Simulation summary

Within r²SCAN, Ga3IrSc in Pm-3m is found to have a N(E_F) of 0.37 per eV per atom.
Within r²SCAN, Ga4Ir2RuSr in R-3m is found to have a N(E_F) of 0.38 per eV per atom.
Within r²SCAN, Zr3CuAl3Ge2 in P-62m is found to have a N(E_F) of 0.17 per eV per atom.
AgZn2In2 in C2/c was studied in r²SCAN, where its N(E_F) equals 0.36 per eV per atom.
Within r²SCAN, Ge3InNi4Y2 in P-4m2 is found to have a N(E_F) of 0.53 per eV per atom.
InTa2S4 in Imm2 was studied in r²SCAN, where its N(E_F) equals 0.32 per eV per atom.
Within r²SCAN, Y4ScIn5 in P4/mmm is found to have a N(E_F) of 0.47 per eV per atom.
Within r²SCAN, Cu2O9Sr3Ta in P-3m1 is found to have a N(E_F) of 0.36 per eV per atom.
DyCr2Si2 in I4/mmm was studied in r²SCAN, where its N(E_F) equals 0.42 per eV per atom.
Within r²SCAN+rVV10, BaBi3 in C2/m is found to have a N(E_F) of 0.22 per eV per atom.
Within r²SCAN, MnPd7Sb2 in I4/mmm is found to have a N(E_F) of 0.32 per eV per atom.
AlOSc3 in Cmcm was studied in r²SCAN, where its N(E_F) equals 0.63 per eV per atom.
Within r²SCAN, ordered YIr2Ge0.5Si1.5 in P-4m2 is found to have a N(E_F) of 0.42 per eV per atom.
Within r²SCAN, Au12CrPd3 in P4/mmm is found to have a N(E_F) of 0.36 per eV per atom.
Ag2Sb4Sr3 in C2/m was studied in r²SCAN+rVV10, where its N(E_F) equals 0.058 per eV per atom.
Within r²SCAN, Al2CaGa2 in I4/mmm is found to have a N(E_F) of 0.31 per eV per atom.
nickel subsulfide (Ni3S2) in P-42_1m was studied in r²SCAN, where its N(E_F) equals 0.67 per eV per atom.
Ba2Ti2O5 in Pmmm was studied in r²SCAN+U, where its N(E_F) equals 0.14 per eV per atom.
Ta2Ru3Ga in P4/mmm was studied in r²SCAN, where its N(E_F) equals 0.60 per eV per atom.
Within r²SCAN, CoPt5 in Cmmm is found to have a N(E_F) of 0.97 per eV per atom.
Within r²SCAN, LaCuGe in I41md is found to have a N(E_F) of 0.66 per eV per atom.
Ga4NiY in Cmcm was studied in r²SCAN, where its N(E_F) equals 0.30 per eV per atom.
Mg2Pd2Zn15 in R-3m was studied in r²SCAN, where its N(E_F) equals 0.22 per eV per atom.
CaCu2GaGe in Imm2 was studied in r²SCAN, where its N(E_F) equals 0.35 per eV per atom.
Ca2Ru3Ir2B4 in Fmmm was studied in r²SCAN, where its N(E_F) equals 0.55 per eV per atom.
Within r²SCAN, AlFe2Zr6 in Immm is found to have a N(E_F) of 1.01 per eV per atom.
Within r²SCAN, Ga5MgZn in P4/mmm is found to have a N(E_F) of 0.36 per eV per atom.
Ca3La2Y2 in Cmmm was studied in r²SCAN, where its N(E_F) equals 1.27 per eV per atom.
Al2Ru3Ta in P4/mmm was studied in r²SCAN, where its N(E_F) equals 0.32 per eV per atom.
Within r²SCAN, Ni3VS4 in P-43m is found to have a N(E_F) of 0.30 per eV per atom.
IrRhV in Cmcm was studied in r²SCAN, where its N(E_F) equals 0.97 per eV per atom.
V4MoSn in P4/mmm was studied in r²SCAN, where its N(E_F) equals 0.61 per eV per atom.